DFT results

Q: What does r2SCAN+rVV10 give for Ra2SrCl6 (space group Immm)?
A: The unit cell volume (Z = 2) is 584.8 Å³.

Q: What does r²SCAN give for U4PdGa12 (space group Im-3m)?
A: The cell volume V (Z = 2) is 639.5 Å³.

Task: estimate the r2SCAN+D4 result for BiSbO₂S (space group P2₁/m, no. 11).
Answer: unit cell volume 211.1 Å³ and number of atoms in the cell 10

Q: What does r²SCAN give for GdHg (space group Pm-3m)?
A: The volume of the conventional unit cell (2 atoms) is 51.94 Å³ and the volume per atom is 25.97 Å³.

Task: estimate the GFN1-xTB (tight binding) result for GaAl₆PAs₆ (space group Imm2, no. 44).
Answer: unit cell volume 613.4 Å³ and number of formula units Z 2

Q: What does LDA give for Sn₃ZnO₄ (space group Amm2, no. 38)?
A: The unit cell volume is 267.0 Å³ and the number of atoms in the cell is 16.

Q: What does r²SCAN give for wolframite-type NiMoO₄?
A: The unit cell volume is 126.1 Å³, the number of formula units Z is 2 and the volume per atom is 10.51 Å³.

Q: What does r2SCAN+rVV10 give for UOI₄ (space group I4/m, no. 87)?
A: The unit cell volume (12 atoms) is 440.3 Å³.

Q: What does r2SCAN+rVV10 give for TaInSe₂ (space group P6̄m2, no. 187)?
A: The unit-cell volume is 93.86 Å³ and the number of formula units Z is 1.

Task: estimate the HISS result for Ga₃AlPN₃ (space group Pm, no. 6).
Answer: volume of the conventional unit cell 102.7 Å³, number of formula units Z 1 and volume per atom 12.84 Å³

Task: estimate the PBEsol result for WN (space group P6₃/mmc, no. 194).
Answer: unit cell volume (4 atoms) 39.69 Å³ and volume per atom 9.922 Å³

Q: What does LDA give for InBi (space group P4₂/mnm, no. 136)?
A: The unit cell volume (Z = 4) is 306.8 Å³.

Q: What does PBEsol give for ordered Cd₀.₂Mg₀.₈Te (space group Cm, no. 8)?
A: The volume of the unit cell (20 atoms) is 671.3 Å³.

Q: What does r²SCAN give for Y2Pd2Pb (space group P4/mbm)?
A: The unit-cell volume (Z = 2) is 225.1 Å³.

Task: estimate the PBEsol result for ordered Hg₀.₅Zn₀.₅Te (space group P3m1, no. 156).
Answer: cell volume V (4 atoms) 124.7 Å³

Q: What does PBEsol give for ordered Mg₀.₄Zn₀.₆O (space group Imm2, no. 44)?
A: The conventional cell volume is 237.1 Å³ and the number of atoms in the cell is 20.